tetragonal Ba8AgBi5 (I-4) by r2SCAN+rVV10 → energy above hull 1 meV/atom, cohesive energy 3.49 eV/atom, density 6.32 g/cm³, formation energy with spin-orbit coupling -1.068 eV/atom
tetragonal NaGa2I3 (I4/mmm) by r2SCAN+rVV10 → energy above hull 96 meV/atom, cohesive energy 2.59 eV/atom, density 4.43 g/cm³, formation energy with spin-orbit coupling -0.653 eV/atom
ZnGeSe2 (R3m) by r2SCAN+rVV10 → energy above hull 102 meV/atom, cohesive energy 3.22 eV/atom, density 5.20 g/cm³
tetragonal Cu3In3SiSe8 (P-4) by r2SCAN+rVV10 → energy above hull 6 meV/atom, cohesive energy 3.64 eV/atom, density 5.44 g/cm³
triclinic V2OF5 (P1) by r2SCAN+U → energy above hull 0.0 meV/atom, density 3.52 g/cm³
monoclinic CsAgCuCl4 (P21/m) by r2SCAN+U+rVV10 → energy above hull 71 meV/atom, density 4.01 g/cm³
tetragonal ordered Hf0.75Zr0.25O2 (I-42m) by r2SCAN → energy above hull 43 meV/atom, cohesive energy 7.70 eV/atom, density 9.37 g/cm³, formation energy with spin-orbit coupling -3.740 eV/atom
orthorhombic InAlO3 (Pnma) by r2SCAN → energy above hull 47 meV/atom, cohesive energy 5.44 eV/atom, density 6.44 g/cm³
monoclinic Ba3Fe2Ge4O14 (C2) by r2SCAN+U → energy above hull 4 meV/atom, density 5.17 g/cm³
triclinic C13H18O2 (P-1) by r2SCAN+rVV10 → energy above hull 122 meV/atom, cohesive energy 4.69 eV/atom, density 1.33 g/cm³
tetragonal Ag2MnGeTe4 (I-42m) by r2SCAN+rVV10 → energy above hull 39 meV/atom, cohesive energy 3.15 eV/atom, density 5.76 g/cm³, formation energy with spin-orbit coupling -0.157 eV/atom
Fr3Hg2Cl7 (I4/mmm) by r2SCAN+rVV10 → energy above hull 1 meV/atom, density 5.58 g/cm³, formation energy with spin-orbit coupling -1.608 eV/atom
orthorhombic YCl2F (Immm) by r2SCAN+rVV10 → energy above hull 57 meV/atom, cohesive energy 5.22 eV/atom, density 3.05 g/cm³
triclinic C16H13N3O5S (P-1) by r2SCAN+rVV10 → energy above hull 313 meV/atom, cohesive energy 5.06 eV/atom, density 1.65 g/cm³
monoclinic SrSnGeO5 (C2/c) by r2SCAN → energy above hull 0.0 meV/atom, cohesive energy 5.19 eV/atom, density 5.50 g/cm³, formation energy with spin-orbit coupling -2.295 eV/atom
triclinic CaFeV(P2O7)2 (P1) by r2SCAN+U → energy above hull 74 meV/atom, density 2.99 g/cm³